With HSE06 with spin-orbit coupling where it matters, at 300 K, we obtain for cubic Hf3N4 in I-43d a conduction-band DOS effective mass from HSE06 of 0.63 m_0.
With HSE06 with spin-orbit coupling where it matters, at 300 K, we obtain for AgInSnSe4 in I-4 a conduction-band DOS effective mass from HSE06 of 0.15 m_0.